compound; theory; volume of the unit cell (2 atoms) [Å³]; volume per atom [Å³]
β-titanium; r²SCAN; 34.40; 17.20